Computed values

According to DFT (PBEsol), GaAlN2 (gallium aluminum nitride) in R3m, no. 160 has a calculated smallest valence-to-conduction band gap at the same k-point of 2.665 eV.
At the rev-vdW-DF2 level, AlBNAs in P-6m2 shows a calculated smallest valence-to-conduction band gap at the same k-point of 0.423 eV.